r2SCAN predicts that a film of a-B₂O₃ on GaN (remark: a learned potential made the glass) has a gate insulator density ρ_ins of 1.55 g/cm3 and an optical dielectric constant of the insulator of 1.93.

LDA gives BaSrS₂O₆ (R3̄) a CBM effective mass of 1.54 m0.